{"compound": "CsDyMo₂O₈", "space_group": "#13", "method": "r2SCAN meta-GGA", "hole eff. mass (c direction) [mₑ]": 2.3, "b-axis hole effective mass [mₑ]": 3.2, "effective hole mass mh along the reciprocal axis a* [mₑ]": 47}